Computed values

Calculations on MgZnO2 in Cmmm, No. 65 with MACE-MPA-0 (machine-learned potential) yield a unit-cell volume of 205.0 Å³ and a number of formula units Z of 4.
With DFT (PBE), we obtain for Nd10OSe14 in I4_1/acd, No. 142 a volume of the unit cell (200 atoms) of 5174 Å³.
With r2SCAN+D4, we obtain for TiSe2 in R-3m, No. 166 a conventional cell volume (hexagonal axes) of 220.7 Å³, a number of formula units Z of 3 and a volume per atom of 24.52 Å³.
With DFT (r2SCAN), we obtain for BaCO3 in R3m a unit-cell volume (hexagonal axes) of 224.7 Å³, a number of atoms in the cell of 15 and a volume per atom of 14.98 Å³.
With DFT (r2SCAN), we obtain for Y2MgSn2 in P4/mbm, No. 127 a conventional cell volume of 264.2 Å³ and a number of formula units Z of 2.
Calculations on InBr3 in C2/m, No. 12 with r2SCAN+rVV10 yield a unit cell volume (Z = 4) of 494.9 Å³ and a volume per atom of 30.93 Å³.
With PET-OMat-S (machine-learned potential), we obtain for ordered PdVGe0.5Si1.5 in Pm, No. 6 a unit cell volume (8 atoms) of 119.4 Å³.
With r2SCAN+rVV10, we obtain for PbY2I2 in R-3m a volume of the conventional unit cell (hexagonal axes) of 530.9 Å³ and a number of atoms in the cell of 15.
Calculations on ScTiH4 in R-3m, No. 166 with DFT (PBE) yield a unit cell volume (hexagonal axes) of 144.1 Å³ and a number of atoms in the cell of 18.
Calculations on LaGaH4F2 in I4/mmm, No. 139 with vdW-DF yield a volume of the conventional unit cell of 288.4 Å³, a number of atoms in the cell of 16 and a volume per atom of 18.03 Å³.
Calculations on NaICl4 in C2/c, No. 15 with r2SCAN+rVV10 yield a volume of the unit cell of 708.7 Å³ and a number of atoms in the cell of 24.
With DFT (r2SCAN), we obtain for NbV5Rh2 in P-4m2, No. 115 a unit cell volume of 112.2 Å³, a number of formula units Z of 1 and a volume per atom of 14.02 Å³.
With PET-OMat-S (machine-learned potential), we obtain for ordered Ni2Ge0.25Si0.75 in Pm, No. 6 a unit cell volume (12 atoms) of 134.4 Å³.
With DFT (r2SCAN), we obtain for BaO2 in Pnma, No. 62 a volume of the conventional unit cell (12 atoms) of 199.9 Å³.
Calculations on RhGa2 in I4/mcm, No. 140 with hybrid DFT (HSE06) (remark: doubtful) yield a unit cell volume (12 atoms) of 202.6 Å³.
With PET-MAD-S 1.6 (machine-learned potential), we obtain for ScZr2Rh4Zn in R-3m, No. 166 a volume of the conventional unit cell (hexagonal axes) of 389.9 Å³ and a number of atoms in the cell of 24.